## Na2TlAs in P21/m, neutral Na interstitial, 32-atom cell, from the pure elements
r2SCAN results
remark: doubtful: the cells may differ in a second way, such as a distortion that only some of them made, so their differences needn't come from the stated change
formation energy: 0.62 eV

## tetragonal Sn$_{4}$GeSe$_{5}$ in I4
r2SCAN+rVV10 results
atomic volume: 26.2 Å³ per atom

## monoclinic Sc$_{6}$GaTe$_{3}$S$_{2}$ in C2/m
r2SCAN results
unsigned quadrupole coupling constant (QCC) of S: 0.951 MHz
maximum sulfur nuclear quadrupole resonance (NQR) frequency: 0.478 MHz

## monoclinic Cr$_{3}$RhAs$_{4}$ in P2/m
r2SCAN results
shear modulus: 59.4 GPa
Young's modulus of elasticity: 152 GPa
negative ratio of transverse to axial strain: 0.28
density: 6.98 g/cm³
inverse volume compressibility: 114 GPa
universal anisotropic index: 0.57

## Ba2Zn2ClF7 in P21/m, holes
r2SCAN+SOC results
maximum PF/τ at 300 K: 24 ×10¹⁰ W/(m K² s)
maximum PF/τ at 600 K: 34 ×10¹⁰ W/(m K² s)
maximum PF/τ at 900 K: 35 ×10¹⁰ W/(m K² s)

## defect stannite ZnGa$_{2}$Se$_{4}$
r2SCAN shifted to the HSE06 gap results
static index of refraction (electronic only): 2.58
electronic dielectric constant: 6.67
refractive index n (λ = 589 nm): 2.85
static electronic birefringence: 0.021
birefringence at 589 nm: 0.038
absorption threshold for vertical transitions at α = 1 μm⁻¹: 2.16 eV

## orthorhombic CoIn$_{2}$ in Fddd, pressurized to 7.5 GPa
HLE17 results
computed electronic band gap: 0.00 eV

## P-3m1 Sm2O2Se(01-11) on P-43m Cu3VSe4(100)
r2SCAN+rVV10 results
minimum interfacial distance: 2.43 Å